| Formula | Symmetry | Method | Remark | Result | experiment |
|---|---|---|---|---|---|
| Y3AlN4 | Pmc21, no. 26 | DFT (r2SCAN) | - | crystallographic density Dx 5.30 g/cc; E_compound − E_competing phases 52 meV/atom; atomisation energy per atom 6.21 eV/atom | - |
| La2Pt4GeSb3 | P-4m2 | DFT (r2SCAN) | - | crystallographic density Dx 11.2 g/cc | - |
| Be2NF | P-4m2, no. 115 | r2SCAN+rVV10 | - | crystallographic density Dx 2.72 g/cc; atomisation energy per atom 5.29 eV/atom | - |
| CrSiAsO | P4/nmm, no. 129 | DFT (r2SCAN) | - | crystallographic density Dx 3.97 g/cc | - |
| PrZn3WN5 | P1, no. 1 | DFT (r2SCAN) | - | crystallographic density Dx 7.07 g/cc; E_compound − E_competing phases 52 meV/atom | - |
| BaCu2HfSe4 | I222 | r2SCAN+rVV10 | - | crystallographic density Dx 5.97 g/cc | - |
| Sc3HgO | Pm-3m | DFT (r2SCAN) | - | crystallographic density Dx 6.87 g/cc; E_compound − E_competing phases -81 meV/atom; atomisation energy per atom 4.71 eV/atom; density of states at the Fermi level 0.44 per eV per atom | - |
| Ti4IrPd | P4/mmm | DFT (r2SCAN) | - | crystallographic density Dx 8.700 g/cc; average nearest-neighbor distance 2.709 angstrom; length of lattice vector a 3.062 angstrom; lattice constant c 9.976 angstrom; average of the 8 shortest interatomic distances from the Ir site 2.687 angstrom | - |
| SrBiFeTiO6 | R3, no. 146 | DFT (r2SCAN) | - | crystallographic density Dx 6.66 g/cc; E_compound − E_competing phases 28 meV/atom; atomisation energy per atom 5.49 eV/atom | - |
| BiSbCl6 | Pmn21 | DFT (r2SCAN) | - | crystallographic density Dx 3.83 g/cc; E_compound − E_competing phases 16 meV/atom; atomisation energy per atom 2.66 eV/atom | - |
| Ag2Ga2TeS3 | C2 | DFT (r2SCAN) | - | crystallographic density Dx 5.10 g/cc; E_compound − E_competing phases 25 meV/atom; atomisation energy per atom 3.35 eV/atom | - |
| Mn3Fe3Ga2 | P-4m2 | DFT (r2SCAN) | - | crystallographic density Dx 7.50 g/cc; E_compound − E_competing phases 47 meV/atom; atomisation energy per atom 3.77 eV/atom; density of states at the Fermi level 0.48 per eV per atom | - |
| amorphous W78Al22 | - | DFT (r2SCAN) | a learned potential made the glass; some cells are partly ordered | mass density ρm 15.5 g/cc | - |
| a-Ta19.3Si10.8O69.9 | - | r2SCAN+rVV10 | a learned potential made the glass | mass density ρm 5.52 g/cc | - |
| Sr3NpO6 | R-3, no. 148 | DFT (r2SCAN) | - | crystallographic density Dx 5.71 g/cc; E_compound − E_competing phases -36 meV/atom; atomisation energy per atom 5.94 eV/atom | - |
| Ac2SnI2 | R-3m | r2SCAN+rVV10 | - | crystallographic density Dx 6.23 g/cc; E_compound − E_competing phases -17 meV/atom; atomisation energy per atom 4.22 eV/atom | - |
| 2H-MoTe2 | - | optB86b-vdW | - | crystallographic density Dx 7.67 g/cc; E_compound − E_competing phases -78 meV/atom | density 7.7 g/cm³ |
| AuSbS2 | C2/c, no. 15 | DFT (r2SCAN) | - | crystallographic density Dx 5.80 g/cc; E_compound − E_competing phases 26 meV/atom; atomisation energy per atom 3.17 eV/atom | - |
| a-Al10.6Zr10.6La9.2Hf6.2O63.4 | - | r2SCAN+rVV10 | a learned potential made the glass | dens. 5.866 g/cc; Young's modulus E 120.577 GPa; avg. CN of cations 6.063; average bond length d_avg 2.170 angstrom; formation energy per atom (E_form) -3.595 eV/atom | - |
| Na3HTe | P63/mmc, no. 194 | DFT (r2SCAN) | - | crystallographic density Dx 3.10 g/cc; E_compound − E_competing phases 24 meV/atom; atomisation energy per atom 2.34 eV/atom | - |
| a-Si22.3Al8.7B2.1P1.7O65.2 | - | r2SCAN+rVV10 | a learned potential made the glass | dens. 2.308 g/cc; Young's modulus E 69.101 GPa; avg. CN of cations 3.976; average bond length d_avg 1.640 angstrom; formation energy per atom (E_form) -2.931 eV/atom | - |
| HfB2O5 | P21/c, no. 14 | DFT (r2SCAN) | - | crystallographic density Dx 6.85 g/cc; E_compound − E_competing phases -24 meV/atom; atomisation energy per atom 7.16 eV/atom | - |
| K2Fe4O7 | P-31m, no. 162 | r2SCAN+U | - | crystallographic density Dx 4.26 g/cc; E_compound − E_competing phases -5 meV/atom | - |
| MgZnSn2As4 | I-4, no. 82 | r2SCAN+rVV10 | - | crystallographic density Dx 4.98 g/cc; E_compound − E_competing phases 8 meV/atom; atomisation energy per atom 3.15 eV/atom | - |
| Mg3BiAs2P | P3m1, no. 156 | r2SCAN+rVV10 | - | crystallographic density Dx 4.91 g/cc; E_compound − E_competing phases 42 meV/atom; atomisation energy per atom 3.07 eV/atom; density of states at the Fermi level 0.11 per eV per atom | - |
| Sr3LaScN4 | P-1, no. 2 | DFT (r2SCAN) | - | crystallographic density Dx 4.77 g/cc; E_compound − E_competing phases 22 meV/atom; atomisation energy per atom 4.79 eV/atom | - |
| amorphous Ni71Nb29 | - | DFT (r2SCAN) | a learned potential made the glass | dens. 9.020 g/cc; formation energy per atom (E_form) -0.121 eV/atom | - |
| Ga2AlPSb2 | P3m1, no. 156 | DFT (r2SCAN) | - | crystallographic density Dx 4.711 g/cc; average nearest-neighbor distance 2.508 angstrom; length of lattice vector a 4.178 angstrom; lattice constant c 10.28 angstrom; average of the 4 shortest interatomic distances from the Sb site 2.613 angstrom | - |
| DyFeO3 orthoferrite | - | r2SCAN+U | - | crystallographic density Dx 7.87 g/cc; E_compound − E_competing phases -18 meV/atom | density 7.82 g/cm³ (perovskite, from unit-cell volume) |
| YZnSn2 | P4/nmm | DFT (r2SCAN) | - | crystallographic density Dx 7.00 g/cc; E_compound − E_competing phases 32 meV/atom; atomisation energy per atom 3.51 eV/atom; density of states at the Fermi level 0.39 per eV per atom | - |
| CsAu2F7 | C2/c, no. 15 | DFT (r2SCAN) | - | crystallographic density Dx 5.80 g/cc | - |
| GaGeO3 | P-31m, no. 162 | DFT (r2SCAN) | - | crystallographic density Dx 5.02 g/cc; E_compound − E_competing phases 59 meV/atom; atomisation energy per atom 4.85 eV/atom | - |